1. NdCuO<sub>2</sub> (P6<sub>3</sub>/mmc): r²SCAN cell volume 137.8 Å³, number of atoms in the cell 8, volume per atom 17.23 Å³
2. ZnSO4 (F-43m): PBEsol+U cell volume (24 atoms) 442.3 Å³
3. MgAgCl<sub>3</sub> (P2<sub>1</sub>/m): PET-OMAD-S (machine-learned potential) cell volume (10 atoms) 232.8 Å³
4. RbHgF (P4/nmm): PBEsol+D3 (remark: doubtful: it relaxed to a cell whose proportions differ from the given one's by over 8%) cell volume (Z = 2) 135.6 Å³
5. KVMoO<sub>6</sub> (Pnma): HSE cell volume 524.5 Å³, number of formula units Z 4, volume per atom 14.57 Å³
6. Ta<sub>2</sub>WMn (Pmma): r²SCAN cell volume (8 atoms) 124.4 Å³
7. ZrTaN<sub>2</sub> (P-3m1): optB88-vdW cell volume (4 atoms) 46.67 Å³
8. Zn2Ti3O8 (P4332): r2SCANh cell volume 584.0 Å³, number of formula units Z 4, volume per atom 11.23 Å³